Calculated properties

When NSc3Si (space group Cmcm, orthorhombic) is calculated with r2SCAN, the inverse volume compressibility is 113 GPa. When Fe2P-type dipalladium silicide (under uniaxial strain of -1.5% in the [11-20] direction) is calculated with LAK, the density of states within about 0.2 eV of the Fermi energy is 0.207 states/eV per atom. When Nb4SnC2As (space group P-6m2) is calculated with r2SCAN, the reflectance (λ = 450 nm) is 45 %, the reflectance (λ = 550 nm) is 53 %, the reflectance (λ = 633 nm) is 52 % and the reflectance (λ = 650 nm) is 53 %. When CuSe6Br2 (space group P-1) is calculated with HSE06, the magnitude of the largest Cu magnetic moment within atomic spheres is 0.47 μ_B. When Li8MnO6 (space group R-3, rhombohedral) is calculated with r2SCAN+U, the shortest Li–O bond length is 1.86 Å and the shortest Mn–O bond length is 1.95 Å. We ran r2SCAN+rVV10 on ordered CrSe1.5S0.5 (space group P3m1, trigonal) and found that its shortest Cr–S bond length is 2.34 Å and its shortest Cr–Se bond length is 2.46 Å. When aluminium nitride (AlN) (under +1.12% shear between [0001] and [11-20]) is calculated with PET-MAD-S 1.6 (machine-learned potential), the strain energy E_s is 0.478 meV/atom and the τ is 1.315 GPa. When AuCa8P5 (space group I-4, tetragonal) is calculated with r2SCAN, the bulk modulus is 49 GPa. When Br2Cl6I3Sb (space group P-1, triclinic) is calculated with r2SCAN+rVV10, the electric field gradient V_zz at Sb is 7.62 ×10²¹ V/m², the asymmetry parameter η of the Sb EFG tensor is 0.85, the abs(C_Q) for Sb is 100 MHz, the highest ν_NQR(Sb) is 27.1 MHz, the electric field gradient V_zz at Br is 85.9 ×10²¹ V/m² and the asymmetry parameter η of the Br EFG tensor is 0.06. We ran PET-MAD-S 1.6 (machine-learned potential) on HfMoSn (space group I4/mmm, tetragonal) (remark: without LO-TO splitting) and found that its highest-frequency Γ mode without LO–TO splitting is 202 cm^-1. When F6NiSc (space group R-3, rhombohedral) (at a temperature of 600 K) is calculated with r2SCAN+U, the phononic part of the thermal conductivity for heat flow along the crystallographic a axis is 2.7 W m-1 K-1, the b-direction phonon thermal conductivity k_ph is 2.7 W m-1 K-1 and the LTC along the c-axis is 3.6 W m-1 K-1. When Mn2O16Ta4Zn3 (space group P1, triclinic) is calculated with r2SCAN+U, the absolute local spin moment on Mn including SOC is 3.35 μ_B.